Calculated properties

formula	symmetry	functional	remark	result
TiWO₄	P2/c	r2SCAN	-	unit cell volume (12 atoms) 127.2 Å³
LaCrSi₂	Cmcm	HSE06	not the ground state	unit cell volume 315.6 Å³; number of formula units Z 4
BaNiGe₃	I4mm	r2SCAN	-	unit cell volume 203.1 Å³; number of formula units Z 2
vacancy-ordered double perovskite Cs2SnCl6	Fm-3m	PBEsol	-	unit cell volume (Z = 4) 1108 Å³; volume per atom 30.77 Å³
ZnPdSeO₆	P-31c	r2SCAN+rVV10	-	unit cell volume 184.9 Å³; number of atoms in the cell 18
rock-salt caesium fluoride	-	LDA	-	unit cell volume (Z = 4) 196.3 Å³
Ti₃NbN₄	Pm-3m	PBEsol	-	unit cell volume 77.16 Å³; number of atoms in the cell 8
CsBa₂CrTe₅	Amm2	r2SCAN+rVV10	-	unit cell volume 1275 Å³; number of formula units Z 4
Sc₂Se₂Te	Immm	PET-OMAD-S (machine-learned potential)	-	unit cell volume 257.4 Å³; number of atoms in the cell 10; volume per atom 25.74 Å³
ScW₂N₅	P-3	r2SCAN	-	unit cell volume 699.8 Å³; number of formula units Z 6
TiRu₅CoAl₅	I-4m2	PET-OMat-S (machine-learned potential)	-	unit cell volume 323.4 Å³; number of formula units Z 2; volume per atom 13.47 Å³
Nb	Im-3m	GFN1-xTB (tight binding)	-	unit cell volume (2 atoms) 38.22 Å³
Ti₆RhCu	Cmmm	PBEsol	-	unit cell volume 245.2 Å³; number of atoms in the cell 16; volume per atom 15.32 Å³
Nb2O5	Cmmm	r2SCAN	-	unit cell volume (Z = 2) 193.4 Å³; volume per atom 13.81 Å³
W₃MoC₄	Imm2	PBEsol	-	unit cell volume 164.0 Å³; number of formula units Z 2
Th₂AlC	P6₃/mmc	r2SCAN	-	unit cell volume 194.7 Å³; number of formula units Z 2